Computed values

DFT (LDA) predicts that CsCl-type caesium iodide (#221) has a Poisson's ratio (Hill) of 0.252, a polycrystalline longitudinal sound velocity of 2.454 km/s, a transverse acoustic velocity vT in polycrystalline form of 1.413 km/s and a Debye characteristic temperature from elastic data of 133.4 K. Measurements on CsI (Pm-3m) find a Poisson's ratio of 0.255 (CsCl type, 286 K, Hill average of single-crystal elastic constants, ultrasonic pulse), a longitudinal speed of sound of 2.225 km/s (CsCl type, 286 K, Hill average of single-crystal elastic constants, ultrasonic pulse), a transverse speed of sound of 1.267 km/s (CsCl structure, polycrystal, derived from elastic constants and density, VRH average) and a Debye temperature of 127 K. PET-OMat corrected by r²SCAN, by classical dynamics gives NaEr(PO4)F (C2/m) (remark: an upper limit) a log10 Na self-diffusivity (or upper limit) in MD simulations with a DFT-corrected force field at T = 600 K and 2% Na-site vacancy concentration of -7.53 cm²/s and a log₁₀ of the 600 K Na ionic conductivity σ (Na vacancy fraction 2%, may be an upper limit) of -3.03 log₁₀ of S/cm. PBE+U gives Li2V3TeO8 (P63mc) a V/N of 11.2 A^3/atom. DFT-r2SCAN predicts that ZrPtAl (P-62m) has a V/N of 17.7 A^3/atom. DFT-PBE gives a sheet of Hf2Se3S (remark: doubtful: it includes the strain energy of another functional's geometry) an E_mix (reference: HfSe₂ and HfS₂ sheets of the same type) of 1.742 meV/atom. r²SCAN+rVV10 predicts that UHg₂O₄ (#166) has a net magnetization of 0.00 μB/atom. optB86b-vdW gives Ca3Cu2O4Cl2 (I4/mmm) a ΔHf of -2.17 eV/atom. DFT-r2SCAN predicts that LaLiSi3 (I4mm) has an average DOS within approximately ±0.2 eV of the Fermi level of 0.332 states/eV per atom, a direction-averaged Drude plasma frequency of 5.880 eV, a basal-plane Drude plasma energy ħω_p of 7.040 eV, a bare c-axis plasma frequency ωp,c of 2.150 eV, a directionally averaged resistivity–mean free path product of 13.16 10⁻¹⁶ Ω m² and a ρλ figure of merit for basal-plane transport of 9.352 10⁻¹⁶ Ω m².